Calculations on rhombohedral MgZn₃S₂Te₂ [R3m, rhombohedral] with vdW-DF-cx yield a formation energy of -0.67 eV atom⁻¹.
Calculations on tetragonal MgNi₂Zn [I4/mmm, tetragonal] with DFT-r2SCAN yield a formation energy of -0.18 eV atom⁻¹.
With DFT-r2SCAN, we obtain for triclinic TaRh₃Ge₃ [P1, triclinic] a formation energy of -0.51 eV atom⁻¹.
With DFT-r2SCAN, we obtain for Cr2Ga [I4/mmm] a formation energy of 0.13 eV atom⁻¹.